| formula | symmetry | case | theory | remark | result |
|---|---|---|---|---|---|
| orthorhombic W2MoB6 | Cmcm, no. 63 | - | r²SCAN | - | total magnetic moment per atom 0.00 Bohr magnetons per atom |
| orthorhombic AgCuAuSn | Pmmm, no. 47 | - | SG4 | - | DOS within ~0.2 eV of E_F 0.297 states/eV per atom |
| orthorhombic NdFeRu | Imma, no. 74 | - | r²SCAN | - | cell volume per atom 18.1 A^3/atom |
| cubic BP(110) on a monoclinic Pb2O3(100) substrate | - | - | r²SCAN+rVV10 | - | interface separation energy 1.62 J/m^2; shortest distance across the interface 1.38 Å; interfacial dipole 0.935 eV |
| I-42d AgGaTe2(101) on P21/m V2O5(001) | - | - | r²SCAN+rVV10 with HSE06 band edges | - | valence band discontinuity ΔE_v (positive if higher in AgGaTe2) 2.55 eV; conduction band discontinuity ΔE_c (positive if higher in AgGaTe2) 0.77 eV |
| amorphous Si0.85Ta0.15OxNy (N/(N+O) = 0.29) | - | - | a learned potential | - | density ρ 3.377 g/cm3; number density 72.430 atoms/nm³; mean cationic coordination number 4.150 |
| orthorhombic CaO2 | Immm, no. 71 | - | r²SCAN | - | ratio of bulk to shear moduli (K/G) 2.42; longitudinal elastic wave velocity (v_l) 7.09 km/s; speed of sound (transverse waves) 3.66 km/s; average speed of sound 4.10 km/s; T_D 523 K; amorphous limit of the lattice thermal conductivity 1.5 W/(m K) |
| hexagonal Li3Mo2N4 | P-6m2, no. 187 | - | r²SCAN | - | density ρ 5.45 g/cm3; atomization energy per atom 4.65 eV/atom; DOS(E_F) 0.21 per eV per atom |
| calcite-type LuBO3 | - | - | G0W0 with spin-orbit coupling | - | computed E_gap 7.86 eV |
| rhombohedral CuHg3Br7 | R-3, no. 148 | - | HSE | - | computed E_gap 1.81 eV |
| Na3EuF7 | Cm | - | r²SCAN shifted to the HSE06 gap | - | computed E_onset − E_g 0.17 eV; direct-transition absorption onset at α = 10 × 10⁴ cm⁻¹ 1.41 eV; α_direct at λ = 589 nm 16 per μm; limiting efficiency of a 0.5-micrometre-thick solar cell based on the direct absorption spectrum 28.3 % |
| monoclinic C14H13N3O6 | P2_1, no. 4 | - | r²SCAN+rVV10 shifted to the HSE06 gap | - | direct-transition absorption onset at α = 1 × 10⁴ cm⁻¹ 3.32 eV; computed E_onset − E_g 0.31 eV; direct-transition absorption onset at α = 10 × 10⁴ cm⁻¹ 4.26 eV; α_direct at λ = 589 nm 0.00 per μm; limiting efficiency of a 0.5-micrometre-thick solar cell based on the direct absorption spectrum 2.1 % |
| (001) tetragonal RbSn2Br5 surface | I4/mcm, no. 140 | a half-occupied layer of Sn2Br termination above 2 Br | r²SCAN+rVV10 | - | surface energy σ 0.29 J/m^2 |
| monoclinic Pd2Au3Sn2 | C2/m, no. 12 | - | r²SCAN | - | principal EFG component V_zz at the Pd site 2.29 ×10²¹ V/m²; absolute value of eQV_zz/h at the palladium nucleus 36.5 MHz; highest-frequency Pd NQR line 10.9 MHz; principal EFG component V_zz at the Sn site 7.96 ×10²¹ V/m²; Sn quadrupolar asymmetry parameter η_Q 0.76 |
| rhombohedral Eu2TeBr2 | R-3m, no. 166 | - | r²SCAN+rVV10 | - | E_exf 11.2 meV/Å^2; layer exfoliation energy (ΔE_exf) 40 meV atom⁻¹; exfoliation energy E_exf referenced to a more stable stacking sequence 12.8 meV/Å^2 |
| tetragonal TiIr3Ga2 | P4/mmm, no. 123 | - | r²SCAN | - | number of 3d electrons per titanium atom in filled states 2.7; occupied Ti 3d band center relative to the Fermi level -2.79 eV; number of 5d electrons per iridium atom in filled states 8.1; occupied Ir 5d band center relative to the Fermi level -3.34 eV; number of 4s electrons per gallium atom in filled states 1.0; occupied Ga 4s band center relative to the Fermi level -8.45 eV |
| monoclinic Nb3O5 | Cc, no. 9 | - | PBEsol+U | signs depend on the cell's orientation | piezo coefficient d11 -0.5 pC/N; piezo coefficient d12 -0.2 pC/N; piezo coefficient d13 1.6 pC/N; piezo coefficient d15 6.3 pC/N; piezo coefficient d24 12.8 pC/N; piezo coefficient d26 2.2 pC/N |
| AmSe2Br2 | C2/m | - | r²SCAN+rVV10 | - | magnitude of m_s(Am) with SOC 5.97 μ_B; net spin magnetic moment including spin–orbit interaction 5.95 μB per formula unit |
| monoclinic Sr2Ni(BO3)2 | C2/m, no. 12 | absolute temperature 600 K | r²SCAN+U | - | lattice heat conductivity 2.1 W/(m K); isotopically pure lattice thermal conductivity 2.2 W/(m K); lattice thermal conductivity of a polycrystal with 100 nm grains 1.9 W/(m K); phononic thermal diffusivity 0.67 mm²/s; C_V/V 3.20 MJ/(m³ K); heat-capacity-weighted anharmonic phonon linewidth as a percentage of frequency 4.8 |
| (001) orthorhombic CdHgTe2 surface | Pnma, no. 62 | thickness t = 6.0 Å | HSE | - | computed lowest direct bandgap 1.215 eV |
| rhombohedral KTbS2 | R-3m, no. 166 | sulfur vacancy, in the growth limit that most favours this defect | r²SCAN+rVV10 with HSE06 band edges | further charges may be stable | formation energy for E_F in the middle of the band gap -0.24 eV |
| cubic Y2O3 | Ia-3 | Ge on Y's site next to interstitial O | HSE | - | E_bind for neutral pair from neutral constituents (energy cost of separating the pair) 2.25 eV |
| KCuFe2O4 | P-6m2 | - | r²SCAN+U | - | formation enthalpy -1.47 eV/atom |
| monoclinic CsReO2Cl4 | P2_1/c, no. 14 | - | HSE | - | computed smallest direct gap 2.66 eV; computed energy gap including spin-orbit interaction 2.56 eV; computed SOC-corrected minimum direct gap 2.56 eV |